DFT results

* cubic LiPt2Zn (Fm-3m, No. 225): r2SCAN mass density 14.39 g cm⁻³, energy relative to competing phases 7 meV/atom, atomization energy per atom 4.24 eV per atom, DOS at E_F 0.28 per eV per atom
* trigonal MgZnO2 (P3m1, No. 156), shear strain of +4.5% between the [1-100] and [11-20] directions: PBE+U E(ε) − E(0) 3.700 meV/atom, shear stress σ_s 2.152 GPa